Computed values

At the r2SCAN shifted to the HSE06 gap + SOC level, Sr<sub>4</sub>Bi<sub>2</sub>O (space group I4/mmm) shows a refractive index at 589 nm (across c) of 3.20 and a refractive index at 589 nm (along c) of 3.50.

At the r2SCAN+rVV10 level, IBrCl<sub>2</sub> (space group P-1) shows a distance to the next valence band of 0.37 eV.